## C2H6N8O5 (space group P-1)
r²SCAN+rVV10 results
dNN(H–O): 1.00 Å
dNN(H–N): 1.03 Å
dNN(C–H): 1.07 Å
dNN(O–N): 1.23 Å
smallest nitrogen–nitrogen separation d_min: 1.32 Å

## ordered Cd0.6Zn0.4S0.8Te0.2 (space group Imm2), neutral vacant Cd site (site 3 of 3), 30 atoms per supercell, pure elements as reference
PET-OMAD-S (machine-learned potential) results
ΔEf: 3.54 eV

## Sc5Pd2Au (space group I4/mcm)
r2SCAN results
unscreened plasma frequency: 1.90 eV
root mean square (RMS) electron velocity on the Fermi surface: 1.89 ×10⁵ m/s
ρ0 × λ: 28.3 ×10⁻¹⁶ Ω m²
min. plasma freq.: 1.74 eV
ωp,max: 2.19 eV
product of bulk resistivity and mean free path (ρ0λ) along the optimal axis: 24.1 ×10⁻¹⁶ Ω m²

## InZr4Se8 (space group R-3m)
r²SCAN+rVV10 results
5s-projected local density of states at the Fermi level per eV per indium atom: 0.087
5p-projected local density of states at the Fermi level per eV per indium atom: 0.028
4d-projected local density of states at the Fermi level per eV per zirconium atom: 0.78
4p-projected local density of states at the Fermi level per eV per selenium atom: 0.090

## Zr2V2SnSi (space group P4mm)
r2SCAN results
DOS(EF) (with SOC): 0.45 per eV per atom

## α-quartz SiO2, complex of Mg incorporated on the Si sublattice and Mg incorporated on the Si sublattice
PBE0 results
remark: Mg_Si–Mg_Si can rearrange into a lower defect
association energy for Mg_Si′ + Mg_Si′ -> (Mg_Si-Mg_Si)′′ (positive means attraction): 1.20 eV

## monolayer MgI2 stacked on monolayer GeSe
r²SCAN+rVV10 results
interfacial binding energy (Eb): 13.2 meV/Å²
vdW gap width: 3.59 Å
interfacial dipole: -0.156 eV

## Sc6ZrSe8 (space group Fm-3m)
r2SCAN results
average volume of scandium atoms by Bader partitioning: 11.3 Å³
average volume of zirconium atoms by Bader partitioning: 15.0 Å³
average volume of selenium atoms by Bader partitioning: 29.7 Å³

## BaB2TeO6 (space group R-3)
r2SCAN results
number of 5p electrons per tellurium atom in filled states: 1.7
occupied Te 5p band centre relative to the VBM: -6.55 eV
number of 2p electrons per oxygen atom in filled states: 5.0
occupied O 2p band centre relative to the VBM: -3.89 eV

## Ba3Re2O9 (space group R-3m)
HSE06 results
maximum on-site magnetic moment: 0.34 μB
saturation magnetization: 0.00 T
energy by which FM order is favored over the best competing order: -61.6 meV per magnetic atom

## YCo2Al10(111) (space group Cmcm), top layer Al, then 2 Al and, on the other side, top layer Al, then Al, Al and Al
r2SCAN results
surface energy γ̄ (mean of top and bottom surfaces): 1.46 J/m^2
mean surface stress (fxx + fyy)/2 (tension positive): 2.1 N/m

## β-GaBr2
r²SCAN+rVV10 results
electron effective mass m*: 3.30 m_0

## SnB2O3F2 (space group P31m)
r2SCAN results
upper bound on the polarization switching barrier: 176 meV/atom
potential-well depth of the polar phase (upper limit): 162 meV/atom
upper bound on the ideal switching field: 51.7 MV/cm
total-energy difference E(nonpolar reference) − E(polar): 162 meV/atom

## V3Ba on amorphous HfO2
r2SCAN results
remark: a learned potential made the glass; this method failed a lab check: effective work function on HfO₂
effective work function: 3.371 eV

## ordered W0.5Mo0.5S4 (space group Pc)
r²SCAN+D4 results
net spin moment: 0.00 μ_B/atom

## MnAl2 (space group I4_1/amd)
r²SCAN + spin-orbit coupling results
magnetocrystalline energy: 0.022 meV per magnetic atom
magnetic hardness parameter √(K/(μ₀M_s²)): 0.42
BH_max limit: 109 kJ/m³
spin magnetization μ₀M: 0.77 T

## C6H5F (space group P43212)
r²SCAN+rVV10 shifted to the HSE06 gap results
long-wavelength limit of the optical refractive index n∞: 1.73
clamped-ion dielectric permittivity ε(∞): 2.99
optical constant n at 589 nm: 1.77
long-wavelength birefringence: 0.125
birefringence at 589 nm: 0.137
Abbe number Vd: 26

## Mn2Pt9Ga (space group P4/mmm)
r2SCAN results
remark: metallic, and in good metals electrons carry most of the heat
B/G ratio: 2.84
compressional wave velocity: 4.35 km/s
transverse sound velocity: 2.13 km/s
Debye velocity: 2.39 km/s
T_Debye: 289 K
minimum lattice contribution to the thermal conductivity: 0.79 W/m·K

## ZrNb3Al2C2 (space group P3m1)
PET-OMAD-S (machine-learned potential) results
volume per atom: 14.9 Å^3/atom

## BiNi2InO6 (space group R3)
r²SCAN+U shifted to the HSE06 gap results
ordinary-ray index of refraction at a wavelength of 589 nm: 2.59
real part of the refractive index for E ∥ c at 589 nm: 2.50

## Cu2Ga5O2N (space group Cc)
r2SCAN results
heat of formation: -0.83 eV atom⁻¹

## Y2CrPt3Si4 (space group P-4m2), neutral H in an interstitial position, 30 atoms per supercell, pure elements as reference
r²SCAN+rVV10 results
remark: doubtful: it includes the strain energy of another functional's geometry
ΔEf: 0.01 eV

## La2RhIn8 (space group P4/mmm)
r2SCAN results
mean phonon frequency ⟨ω⟩ for La atoms: 117 cm^-1
mean phonon frequency ⟨ω⟩ for Rh atoms: 133 cm^-1
mean phonon frequency ⟨ω⟩ for In atoms: 95 cm^-1

## fcc Co(110) grown on TiS3(001)
r²SCAN+rVV10 results
minimum distance across the interface d_min: 2.26 Å
interfacial dipole: -0.37 eV